First-principles data

When Y2Ba3O6 in R-3c is calculated with r²SCAN, the conventional cell volume (hexagonal axes) is 1180 Å³ and the number of atoms in the cell is 66.

When beryllium selenide in P63/mmc is calculated with r²SCAN, the volume of the unit cell (Z = 2) is 59.36 Å³ and the volume per atom is 14.84 Å³.

When Ga2Mg in P6/mmm is calculated with r²SCAN, the conventional cell volume is 54.00 Å³ and the number of atoms in the cell is 3.

When Ga2Sr2Si in C2/m is calculated with r²SCAN, the volume of the conventional unit cell (20 atoms) is 531.2 Å³.

When In3Al2ScSe6 in Cm is calculated with PBEsol, the unit cell volume (24 atoms) is 558.3 Å³ and the volume per atom is 23.26 Å³.

We ran r²SCAN on Rh2Y2Si in C2/c and found that its unit-cell volume is 389.2 Å³ and its number of formula units Z is 4.

When CdTlAs in P3m1 is calculated with r²SCAN, the cell volume is 85.50 Å³, the number of formula units Z is 1 and the volume per atom is 28.50 Å³.

When NbHf2LaO8 in I-4 is calculated with PBEsol, the unit-cell volume (24 atoms) is 292.0 Å³.

We ran PET-MAD-S 1.6+D3(BJ) (machine-learned potential) on Ba3MgTa2O9 in P-3m1 and found that its conventional cell volume is 203.3 Å³ and its number of atoms in the cell is 15.

When Hg2MgTe3 in I-4m2 is calculated with r²SCAN, the unit cell volume is 419.1 Å³ and the number of atoms in the cell is 12.

We ran PET-OMat-S (machine-learned potential) on InAlPAs in R3m and found that its cell volume (hexagonal axes) is 598.4 Å³, its number of formula units Z is 6 and its volume per atom is 24.93 Å³.

We ran PBE on wurtzite AlSb in P63mc and found that its volume of the unit cell (Z = 2) is 120.6 Å³.

When In3Al2P2As3 in R3m is calculated with GFN1-xTB (tight binding), the unit cell volume (hexagonal axes, 30 atoms) is 739.6 Å³ and the volume per atom is 24.65 Å³.

When Be2FrBO3F2 in R32 is calculated with mBEEF, the unit-cell volume (hexagonal axes) is 385.4 Å³ and the number of atoms in the cell is 27.

When lead hafnate in R3m is calculated with HSE12s, the cell volume V (hexagonal axes) is 210.8 Å³ and the number of formula units Z is 3.

When K3Nb2BiO9 in P-3m1 is calculated with vdW-DF3-opt1, the unit-cell volume is 199.4 Å³ and the number of formula units Z is 1.

We ran r²SCAN on In9Th7 in Amm2 and found that its unit cell volume is 905.6 Å³, its number of atoms in the cell is 32 and its volume per atom is 28.30 Å³.

When Y2CaSrS4 in P2/m is calculated with r²SCAN, the unit cell volume is 182.9 Å³ and the number of atoms in the cell is 8.

We ran r²SCAN+rVV10 on Sr3Ge2P4 in P21/c and found that its unit-cell volume (Z = 4) is 906.1 Å³ and its volume per atom is 25.17 Å³.

When Na2SrGeSb2P6O24 in C2/m is calculated with r²SCAN, the volume of the conventional unit cell (Z = 2) is 907.9 Å³ and the volume per atom is 12.61 Å³.

We ran SevenNet-l3i5 (machine-learned potential) on AlHgZr2 in P4/mmm and found that its volume of the conventional unit cell (4 atoms) is 81.90 Å³.

We ran HSE06 on cadmium sulfide in P63mc and found that its unit-cell volume is 817.3 Å³ and its number of formula units Z is 16.

When Pt9NiMn2 in P-3m1 is calculated with HSE06 (remark: doubtful), the unit cell volume is 178.3 Å³ and the number of atoms in the cell is 12.

When L12 Pt3Ti in Pm-3m is calculated with EAM (force field), the conventional cell volume (Z = 1) is 61.96 Å³.